DFT results

Cs2MgI2Cl2 (space group No. 139)
functional: DFT (r2SCAN)
cell volume V (Z = 2): 524.2 Å³
volume per atom: 37.44 Å³